formula & symmetry & theory & remark & result \\
\hline
Sr2CuGe2 & C2/m & r²SCAN & - & elastic constant (C11) 79.2 GPa; elastic constant (C12) 31.6 GPa; elastic constant (C13) 24.7 GPa; elastic constant (C22) 85.8 GPa; elastic constant (C23) 36.2 GPa; elastic constant (C33) 90.1 GPa \\
Mg2ScCr3S8 & R-3m & r²SCAN & - & elastic constant (C11) 136 GPa; elastic constant (C12) 59.3 GPa; elastic constant (C13) 54.6 GPa; elastic constant (C33) 141 GPa; elastic constant (C44) 27.3 GPa; elastic constant (C14) 11.0 GPa \\
AgInAlSe4 & I-4 & r²SCAN+rVV10 & elastically unstable & density 5.14 g/cm³ \\
V6MoGe & Cmmm & r²SCAN & - & plasma frequency 3.73 eV; rms Fermi velocity 2.85 ×10⁵ m/s; resistivity times mean free path 11.0 ×10⁻¹⁶ Ω m²; lowest plasma frequency 2.63 eV; highest plasma frequency 4.42 eV; resistivity times mean free path along best axis 7.66 ×10⁻¹⁶ Ω m² \\